Formula	Space group	Theory	S-wave velocity of the polycrystalline material [km s⁻¹]	Debye temperature derived from elastic moduli [K]
PbTiK8O8	P1	MACE-MPA-0 (machine-learned potential)	2.138	259.2